A vacant P site (VP) in K2AuP (Cmcm) was studied in r²SCAN+rVV10 with HSE06 band edges, where its (+/0) defect level above the top of the valence band equals 1.46 eV and its (+/0) defect level below the bottom of the conduction band equals 0.03 eV. Pd12AgSn3 (P4/mmm) was studied in DFT-r2SCAN, where its number of 4d electrons per palladium atom in filled states equals 9.4, its occupied Pd 4d band center relative to the Fermi level equals -2.57 eV, its number of 4d electrons per silver atom in filled states equals 9.8, its occupied Ag 4d band center relative to the Fermi level equals -4.25 eV, its number of 5s electrons per tin atom in filled states equals 1.4 and its occupied Sn 5s band center relative to the Fermi level equals -7.71 eV.